With r²SCAN, we obtain for monoclinic AuSc₄SeS₂ (space group No. 10) an E_f of -1.67 eV atom⁻¹.
With r2SCAN+rVV10, we obtain for monoclinic CsUO₃Br (space group No. 11) a single-crystal elastic constant C46 of 1.9 GPa.
With r²SCAN, we obtain for orthorhombic CmRhIr (space group No. 74) a Cm 6d partial density of states at the Fermi level per eV per Cm atom of 0.27, a Cm 5f partial density of states at the Fermi level per eV per Cm atom of 0.048, a Rh 4d partial density of states at the Fermi level per eV per Rh atom of 0.42 and an Ir 5d partial density of states at the Fermi level per eV per Ir atom of 0.62.
With r²SCAN, we obtain for VPdAu (space group I4mm) a vanadium 3d occupation number per atom of 3.8, a V 3d-band center vs. EF (occupied states) of -1.57 eV, a palladium 4d occupation number per atom of 9.3, a Pd 4d-band center vs. EF (occupied states) of -3.07 eV, a gold 5d occupation number per atom of 9.6 and an Au 5d-band center vs. EF (occupied states) of -4.93 eV.
Calculations on monoclinic Cs₃Ta₂AsS₁₁ (space group No. 14) with r2SCAN+rVV10 yield a smallest sulfur–sulfur separation d_min of 2.07 angstrom, a nearest-neighbour Ta–S distance of 2.22 angstrom, a nearest-neighbour As–S distance of 2.23 angstrom and a nearest-neighbour Cs–S distance of 3.38 angstrom.
Calculations on tetragonal RbRuO₄ (space group No. 88) with r²SCAN yield an ab-plane hole mass of 17 m_e.
Calculations on rhombohedral CrSiSe₃ (space group No. 148) with HSE yield an electronic dielectric constant of 8.08, an optical index n of 2.84, a birefringence magnitude of 0.745, a sub-gap reflectivity R of 0.230 and a clamped-ion polarisability of 18.5 Å³ per formula unit.
Calculations on rhombohedral Ga₄AlBN₆ (space group No. 146) (at 2 GPa) with PET-OMAD-S (machine-learned potential) yield a wavenumber of the lowest-lying optical phonon at the Brillouin zone centre (negative if imaginary) of 157.7 1/cm.
With r2SCAN with HSE06 band edges, we obtain for the N self-interstitial (Nᵢ) in trigonal SrMg₂N₂ (space group No. 164) (in the growth that favours it most) an energy of defect formation with the Fermi level at the gap centre of 3.04 eV.
With r2SCAN+rVV10, we obtain for amorphous S₂₉Sb₅₉Te₁₂ (remark: a learned potential made the glass) a specific heat capacity in the harmonic approximation at 500 K of 0.254 kJ/(kg K) and a specific heat capacity in the harmonic approximation at 600 K of 0.256 kJ/(kg K).
With HSE06 + spin-orbit coupling, we obtain for hole carriers in rhombohedral SrNb₂O₃(PO₄)₂ (space group No. 166) a thermopower at 600 K for a doping level of 1e+18 cm⁻³ of 790 uV/K, a thermopower at 600 K for a doping level of 1e+19 cm⁻³ of 592 uV/K, a thermopower at 600 K for a doping level of 1e+20 cm⁻³ of 393 uV/K and a thermopower at 600 K for a doping level of 1e+21 cm⁻³ of 192 uV/K.
Calculations on tetragonal SrTiPd₂ (space group No. 123) with r²SCAN yield a bulk resistivity times mean free path along the axis where the product is largest of 22.3 ×10⁻¹⁶ Ω m².
Calculations on monoclinic Sc₃Ni₄Ga₂ (space group No. 12) with r²SCAN yield a CIELAB lightness of 77, a CIELAB a* (+ red, − green) of -2, a CIELAB yellow-blue coordinate b* of 4 and a C* (CIELAB color) of 4.
With r²SCAN, we obtain for orthorhombic LaPdPt (space group No. 63) a lanthanum electric field gradient (Vzz) of -9.53 ×10²¹ V/m², a (Vxx − Vyy)/Vzz at the La site of 0.36, a La quadrupolar coupling magnitude of 47.5 MHz, a highest nuclear quadrupole resonance frequency of lanthanum of 10.0 MHz, a palladium electric field gradient (Vzz) of -15.6 ×10²¹ V/m² and a (Vxx − Vyy)/Vzz at the Pd site of 0.80.
With an optimally tuned hybrid (PBE-based), we obtain for calcium ferrite-type CaAl₂O₄ (space group No. 62) a calculated optimally tuned hybrid-functional separation between the lowest direct gap and the fundamental gap of 0.00 eV, an optimally tuned short-range exact-exchange fraction of 32.6 % and a spread of the WF selected for tuning of 0.97 Å².
Calculations on ScHf2Ir9 (space group P4/mmm) with r²SCAN yield an absorption cross section per unit volume of a small sphere in water from 400 to 700 nm of 12 μm²/μm³ and an absorption cross section per unit volume of a small sphere in water from 700 to 1350 nm of 4.5 μm²/μm³.